Simulation summary

According to DFT (r2SCAN), WMoO$_6$ [P4/nmm, #129] has a unit-cell volume of 225.3 Å³ and a number of formula units Z of 2.

At the DFT-PBEsol level, In2GeS [Pmn21] shows a unit-cell volume of 220.3 Å³ and a number of formula units Z of 2.